Computed values

When TiHf3N4 (space group Pmm2) is calculated with PBEsol, the unit cell volume is 87.49 Å³ and the number of formula units Z is 1.
When TiMgN2 (space group R-3m) is calculated with r2SCAN+rVV10, the unit cell volume (hexagonal axes) is 116.6 Å³, the number of formula units Z is 3 and the volume per atom is 9.720 Å³.
We ran r2SCAN on Nb36MgSr5O96 (space group C2) and found that its unit cell volume (Z = 2) is 3558 Å³.
When Re2CoZn (space group P4mm) is calculated with HSEsol, the unit cell volume (Z = 1) is 54.70 Å³ and the volume per atom is 13.68 Å³.
We ran AM05 on Ag (space group Im-3m) and found that its unit cell volume (2 atoms) is 34.02 Å³.
We ran revPBE+U on Rh3DyC (space group Pm-3m) and found that its unit cell volume is 73.78 Å³ and its number of formula units Z is 1.
We ran r2SCAN+rVV10 on CuAgF6 (space group R-3) and found that its unit cell volume (hexagonal axes) is 286.6 Å³ and its number of formula units Z is 3.
When AlYIn2N4 (space group Cm) is calculated with PBE, the unit cell volume is 242.2 Å³, the number of atoms in the cell is 16 and the volume per atom is 15.14 Å³.
When Pa4AuTl11F32 (space group P1) is calculated with PBE0, the unit cell volume (48 atoms) is 972.5 Å³.
We ran PBEsol on Rh3LaB2 (space group P6/mmm) and found that its unit cell volume (6 atoms) is 80.14 Å³ and its volume per atom is 13.36 Å³.
We ran PBE on Sr3Li4Ge2N6 (space group C2/m) and found that its unit cell volume (Z = 2) is 396.3 Å³.
When Hg5Mg3Se2Te6 (space group R3m) is calculated with LDA, the unit cell volume (hexagonal axes) is 1506 Å³ and the number of atoms in the cell is 48.